Calculated properties

HSE06 run on ZnFe(CO3)2 (P-1, no. 2) finished: calculated E_g^dir = 4.00 eV
r2SCAN and r2SCAN+rVV10 run on ordered Cd0.75Zn0.25Te (I-42m, no. 121) (remark: signs depend on the cell's orientation) finished: electronic contribution to the Pockels coefficient r41 = 4.51 pm/V, electronic contribution to the Pockels coefficient r63 = 4.48 pm/V